Simulation summary

We ran HSE on thortveitite-type indium pyrosilicate and found that its In-site bond length averaged over the 6 nearest neighbours is 2.174 Å.